Simulation summary

r2SCAN+rVV10, harmonic predicts that BiScO4 (P2/c) has a r2SCAN wavenumber of the lowest Γ-point optical phonon (negative when imaginary) of 117 cm^-1, a r2SCAN frequency of the highest-lying Γ phonon before the LO-TO correction of 681 cm^-1, a lowest cell-doubling phonon frequency (r2SCAN, negative if imaginary) of 66 cm^-1, a frequency of the most unstable phonon mode from r2SCAN (negative, or 0 if all modes are stable) of 0 cm^-1, a highest phonon frequency calculated with r2SCAN of 701 cm^-1 and a phonon DOS centroid (r2SCAN) of 351 cm^-1. r2SCAN, harmonic predicts that YGeSi (Cmcm) (element: Ge) has a r2SCAN wavenumber of the lowest Γ-point optical phonon (negative when imaginary) of 81 cm^-1, a r2SCAN frequency of the highest-lying Γ phonon before the LO-TO correction of 444 cm^-1, a lowest cell-doubling phonon frequency (r2SCAN, negative if imaginary) of 59 cm^-1, a frequency of the most unstable phonon mode from r2SCAN (negative, or 0 if all modes are stable) of 0 cm^-1, a highest phonon frequency calculated with r2SCAN of 444 cm^-1 and a phonon DOS centroid (r2SCAN) of 179 cm^-1. harmonic phonons (r2SCAN, with PBEsol+U's Born charges) gives Ti2Si2O7 (C2/m) a r2SCAN wavenumber of the lowest Γ-point optical phonon (negative when imaginary) of 122 cm^-1, a r2SCAN frequency of the highest-lying Γ phonon before the LO-TO correction of 1185 cm^-1, a lowest cell-doubling phonon frequency (r2SCAN, negative if imaginary) of 84 cm^-1, a frequency of the most unstable phonon mode from r2SCAN (negative, or 0 if all modes are stable) of 0 cm^-1, a highest phonon frequency calculated with r2SCAN of 1250 cm^-1 and a phonon DOS centroid (r2SCAN) of 477 cm^-1. r2SCAN, harmonic gives TiTa2C2 (C2/c) a r2SCAN wavenumber of the lowest Γ-point optical phonon (negative when imaginary) of 109 cm^-1, a r2SCAN frequency of the highest-lying Γ phonon before the LO-TO correction of 717 cm^-1, a lowest cell-doubling phonon frequency (r2SCAN, negative if imaginary) of 40 cm^-1, a frequency of the most unstable phonon mode from r2SCAN (negative, or 0 if all modes are stable) of 0 cm^-1, a highest phonon frequency calculated with r2SCAN of 717 cm^-1 and a phonon DOS centroid (r2SCAN) of 364 cm^-1. r2SCAN, harmonic predicts that Mg3Ni20B6 (Fm-3m) has a r2SCAN wavenumber of the lowest Γ-point optical phonon (negative when imaginary) of 128 cm^-1, a r2SCAN frequency of the highest-lying Γ phonon before the LO-TO correction of 552 cm^-1, a lowest cell-doubling phonon frequency (r2SCAN, negative if imaginary) of 88 cm^-1, a frequency of the most unstable phonon mode from r2SCAN (negative, or 0 if all modes are stable) of 0 cm^-1, a highest phonon frequency calculated with r2SCAN of 557 cm^-1 and a phonon DOS centroid (r2SCAN) of 281 cm^-1. r2SCAN, harmonic gives HfRuB2 (Pnma) a r2SCAN wavenumber of the lowest Γ-point optical phonon (negative when imaginary) of 95 cm^-1, a r2SCAN frequency of the highest-lying Γ phonon before the LO-TO correction of 885 cm^-1, a lowest cell-doubling phonon frequency (r2SCAN, negative if imaginary) of 75 cm^-1, a frequency of the most unstable phonon mode from r2SCAN (negative, or 0 if all modes are stable) of 0 cm^-1, a highest phonon frequency calculated with r2SCAN of 885 cm^-1 and a phonon DOS centroid (r2SCAN) of 381 cm^-1.